| Compound | Symmetry | Functional | Bulk modulus K calculated with AFQMC [GPa] | V_AFQMC [A^3/atom] |
|---|---|---|---|---|
| tetragonal BaBiKO4 | I4mm, no. 107 | AFQMC on the volume (with the RPA's size correction and r2SCAN's curve) | 75.4 | 17.03 |